Q: What does r²SCAN with HSE06 band edges give for TaMoN in contact with 3C-SiC (001) (remark: this method failed its lab check)?
A: The electron barrier is 0.82 eV and the hole barrier is 1.40 eV.

Q: What does r²SCAN+rVV10 with HSE06 band edges give for an YSi (001) (Cmcm)/SrSnO3 (001) (Pnma) Schottky contact (remark: this method failed a lab check: a barrier's change between two metals on one substrate)?
A: The electron barrier is -0.187 eV and the hole barrier is 3.76 eV.